We ran PET-OMAD, anharmonic (SCPH), on a structure that the potential relaxed and DFT didn't on Si [Fd-3m] (temperature: 300) and found that its lowest static phonon frequency in the supercell at room temperature (SCPH, machine-learned potential) is 78 cm-1, its lowest cell-doubling ω_static (SCPH, 300 K, MLIP) is 95 cm-1, its anharmonicity measure σ including zero-point motion at room temperature from SCPH with a machine-learned potential is 0.17, its vibrational free energy F_vib at room temperature (SCPH, ML potential) is 31.5 meV atom⁻¹, its onset temperature of phonon stability (SCPH, ML potential) is 0.0 K and its anharmonicity measure σ^A at room temperature without zero-point motion (SCPH, machine-learned potential) is 0.16.